DFT results

compound; space group; method; remark; result
TbMgSn; #139; r2SCAN; 4f levels left out; "formation energy relative to the convex hull 0.0 meV atom⁻¹; density of states at the Fermi level 0.34 per eV per atom; unrenormalized Sommerfeld coefficient γ0 2.40 mJ/(mol K²); mass density 6.52 g cm⁻³; formation energy with SOC -0.681 eV per atom"
Hf4NbN4; #87; r2SCAN; -; "formation energy relative to the convex hull 49 meV atom⁻¹; cohesive energy 7.33 eV per atom; density of states at the Fermi level 0.31 per eV per atom; unrenormalized Sommerfeld coefficient γ0 6.57 mJ/(mol K²); mass density 12.67 g cm⁻³; formation energy with SOC -1.653 eV per atom"